Simulation summary

Task: estimate the DFT-r2SCAN result for the (10-1) face of Zn8(NH2)3(OH)2F11 [P1, No. 1].
Answer: surface energy σ 0.31 J/m2

Q: What does r2SCAN+rVV10 give for Y4Bi3As [Cmmm, No. 65]?
A: The ε′(633 nm) is 8.5 and the absorptive part ε2 of the complex permittivity for 633 nm light is 12.

Q: What does DFT-r2SCAN give for Nb2PtN [Cmcm]?
A: The Nb 4d PDOS per atom integrated over occupied states is 3.9, the barycentre of the filled part of the Nb 4d band referenced to the Fermi energy is -3.26 eV, the Pt 5d PDOS per atom integrated over occupied states is 8.8, the barycentre of the filled part of the Pt 5d band referenced to the Fermi energy is -4.16 eV, the N 2p PDOS per atom integrated over occupied states is 4.0 and the barycentre of the filled part of the N 2p band referenced to the Fermi energy is -6.00 eV.

Q: What does r2SCAN+rVV10 give for Rb3SmTb2S6 [C2/m]?
A: The formation energy per atom is -2.17 eV per atom.

Q: What does DFT-r2SCAN give for Sc8PTe3S3 [R-3m, No. 166]?
A: The electric field gradient (EFG) Vzz at phosphorus nuclei is -0.33 ×10²¹ V/m², the P quadrupolar asymmetry parameter ηQ is 0.00, the electric field gradient (EFG) Vzz at tellurium nuclei is 6.12 ×10²¹ V/m², the Te quadrupolar asymmetry parameter ηQ is 0.91, the electric field gradient (EFG) Vzz at sulfur nuclei is -0.79 ×10²¹ V/m² and the S quadrupolar asymmetry parameter ηQ is 0.62.

Q: What does DFT-r2SCAN give for Y6C2SeS3 [C2/m, No. 12]?
A: The compression modulus is 99 GPa.

Task: estimate the DFT-r2SCAN result for La2Cu4AuSn3 [P-4m2, No. 115].
Answer: hyperbolic bandwidth 0.00 eV and absorptive part ε2 of the interband dielectric function averaged from 800 to 2500 nm 34

Task: estimate the DFT-r2SCAN result for Ta2MoB2 [P4/mbm, No. 127].
Answer: ε′(633 nm) 3.4 and absorptive part ε2 of the complex permittivity for 633 nm light 25